Calculated properties

When AgCuF6Zn (P-31c) is calculated with r²SCAN, the shear modulus μ is 18.5 GPa, the elastic modulus is 50.9 GPa, the Poisson ratio is 0.37, the density is 5.02 g/cm^3, the bulk modulus under hydrostatic loading is 61.3 GPa and the elastic anisotropy index Aᵁ is 0.69. We ran r²SCAN+rVV10 on the (001) surface of Zn3Sb2 (P42/nmc) and found that its work function is 4.42 eV. We ran r²SCAN on Ir3NiRu2 (C2/m) and found that its average volume of nickel atoms by Bader partitioning is 10.1 Å3, its average volume of ruthenium atoms by Bader partitioning is 13.2 Å3 and its average volume of iridium atoms by Bader partitioning is 14.7 Å3. We ran r²SCAN on SnNb3Se6 (P63/mcm) and found that its Fermi-level DOS including spin-orbit effects is 0.34 per eV per atom. When N on S's site in TlNdS2 (R-3m) (in the growth that favours it most) is calculated with r²SCAN+rVV10 with HSE06 band edges, the defect formation energy at the valence band maximum (q = +1) is 3.41 eV, the defect formation energy at the valence band maximum (q = 0) is 2.94 eV and the defect formation energy at the valence band maximum (q = -1) is 2.94 eV. When Cu3IrSc4 (P4/mmm) is calculated with HSE, the electronic DOS in a window of about ±0.4 eV centered on the Fermi energy is 0.500 states/eV per atom. We ran r²SCAN+rVV10 on Cl9Rb3Ru2 (P63/mmc) (T/K = 300) and found that its 3rd-order/2nd-order force ratio in percent for thermal displacements with classical statistics is 20, its Γ_4ph as a percentage of Γ_total for heat-carrying phonons is 17 and its wave-like tunneling share of κ_L in percent is 21. We ran r²SCAN on the (110) surface of Y2Pt6Al (C2/m) (ending in Pt over Y) and found that its work function is 3.73 eV. We ran r²SCAN on AsRh5Sn (P4/mmm) and found that its Im ε_inter at ħω = 0.5 eV is 85, its Im ε_inter at ħω = 0.75 eV is 62, its Im ε_inter at ħω = 1 eV is 41, its Im ε_inter at ħω = 1.25 eV is 34, its Im ε_inter at ħω = 1.5 eV is 25 and its Im ε_inter at ħω = 2 eV is 28. We ran r²SCAN + SOC on AlCu2GaTe4 (I-4) (remark: The undoped crystal's own electrons and holes change the coefficient by 10 μV/K or more up to 10¹⁸ per cm³ at 900 K, and the second set's often at heavier doping and lower temperature too. Those values hang on the gap, and on giving electrons and holes the same relaxation time. r2SCAN usually makes a gap too narrow. HSE06 gives these bands a gap of 1.39 eV) and found that its intrinsic Seebeck coefficient at 600 K is -194 μV K⁻¹ and its intrinsic Seebeck coefficient at 900 K is -101 μV K⁻¹. When GdNiSb2 (P4/nmm) is calculated with r²SCAN, the Im ε_inter at ħω = 3 eV is 11 and the Im ε_inter at ħω = 5 eV is 8.7. When Mg5Pd4Zn4 (I4/m) is calculated with r²SCAN, the elastic constant C11 is 108 GPa, the elastic constant C12 is 73.0 GPa, the elastic constant C13 is 80.0 GPa, the elastic constant C33 is 92.0 GPa, the elastic constant C44 is 41.8 GPa and the elastic constant C66 is 28.8 GPa. We ran r²SCAN on RuSn4Sr (I4/mcm) and found that its partial DOS of Sr 4d states at E_F per eV and Sr atom is 0.33, its partial DOS of Ru 4d states at E_F per eV and Ru atom is 0.66, its partial DOS of Sn 5s states at E_F per eV and Sn atom is 0.035 and its partial DOS of Sn 5p states at E_F per eV and Sn atom is 0.21. When TaPt2 (Cmcm) (+1.5% uniaxial strain along [100]) is calculated with GGA-PBEsol, the electronic DOS in a window of about ±0.2 eV centered on the Fermi energy is 0.455 states/eV per atom, the ΔE vs. the undeformed cell is 4.078 meV atom⁻¹ and the σ (uniaxial, tension positive) is 5.301 GPa. We ran HSE on Br12La7Tc (R-3) and found that its max abs(m) in Tc atomic spheres is 0.24 μB and its max abs(m) in La atomic spheres is 0.20 μB. When F12Mg3MnTl4 (Im-3m) is calculated with r²SCAN+U, the μ_Mn is 4.29 μB. When rhombohedral arsenic telluride is calculated with r²SCAN+D4, the energy barrier for interlayer sliding is 2.09 meV Å⁻². When LaCrGe3 (P63/mmc) is calculated with r²SCAN + SOC, the MCA constant is 0.23 MJ/m³ and the magnetic anisotropy energy (MAE) is 0.14 meV per magnetic atom. When As2Ni2O8Sr (R-3) is calculated with r²SCAN+U, the hull distance is 5 meV atom⁻¹ and the density is 5.11 g/cm^3. We ran r²SCAN+rVV10 on AlBa3Bi3 (Cmce) and found that its EFG V_zz (Al) is -0.58 ×10²¹ V/m², its electric field gradient asymmetry η at the aluminum nucleus is 0.47, its size of the Al NMR quadrupolar coupling C_Q is 2.06 MHz and its highest Al NQR frequency is 0.593 MHz. When CoF6Ge (R-3) is calculated with r²SCAN+U, the net spin moment is 0.00 Bohr magnetons per atom. We ran PBEsol+U on Ba2ZrMnO6 (Fm-3m) (remark: not the ground state) and found that its net spin moment is 0.30 Bohr magnetons per atom. When Li2O11Ta4 (R-3c) is calculated with r²SCAN, the shear modulus μ is 52.7 GPa, the elastic modulus is 143 GPa, the Poisson ratio is 0.36, the density is 7.43 g/cm^3, the bulk modulus under hydrostatic loading is 170 GPa and the elastic anisotropy index Aᵁ is 4.2. We ran strained cells' levels (r²SCAN, without spin-orbit coupling) on wurtzite indium phosphide and found that its valence-band deformation potential is 2.3 eV.